GGA-PBE run on (Be, Si)-codoped Σ5(310) GB in Ta finished: EGB = -0.729 J/m², GB embrittlement potency = -1.02 eV per solute, weakest-bound solute segregation energy = -2.31 eV, GB expansion δz = 0.678 Å